First-principles data

r²SCAN predicts that rhombohedral Sr₃ScIrO₆ (R3̄c) has a mh (∥ ab) of 5.0 m0 and a hole mass parallel to the c-axis of 1.0 m0.
r2SCAN with HSE06's shift predicts that non-crystalline Sb₄₀S₃₀Se₃₀ (remark: a learned potential made the glass) has an optical constant n at 1550 nm of 3.038.
r²SCAN predicts that the (0001) surface of HgZr4N3 (R3m) has a γ_surf of 1.70 J m-2.
r2SCAN+U predicts that monoclinic MoO₂F (Cm) has a largest on-site spin moment (sphere-integrated) of 0.78 μB.
r2SCAN+U gives Fe2PaF11 (Ibam) an average QTAIM atomic volume of Fe of 7.4 Å^3, an average QTAIM atomic volume of Pa of 14.3 Å^3 and an average QTAIM atomic volume of F of 13.5 Å^3.
r²SCAN gives tetragonal Y₂MgNi₄Sn₃ (P4̄m2) an interband part of Im ε(ω) at a photon energy of 0.5 eV of 91, an interband part of Im ε(ω) at a photon energy of 0.75 eV of 37, an interband part of Im ε(ω) at a photon energy of 1 eV of 19, an interband part of Im ε(ω) at a photon energy of 1.25 eV of 16, an interband part of Im ε(ω) at a photon energy of 1.5 eV of 16 and an interband part of Im ε(ω) at a photon energy of 2 eV of 11.
HSE06+D3(BJ) gives C8H8As2Se2 (C2/c) (at 3 GPa) a calculated minimum direct band gap of 0.981 eV.
r2SCAN with HSE06 band edges gives Pdᵢ in bixbyite yttrium oxide (remark: further charges may be stable) a (+4/+3) thermodynamic transition level above the valence band edge of 0.80 eV, a (+4/+3) thermodynamic transition level below the conduction band edge of 4.85 eV, a (+3/+2) thermodynamic transition level above the valence band edge of 1.29 eV, a (+3/+2) thermodynamic transition level below the conduction band edge of 4.36 eV, a (+2/+1) thermodynamic transition level above the valence band edge of 2.04 eV and a (+2/+1) thermodynamic transition level below the conduction band edge of 3.61 eV.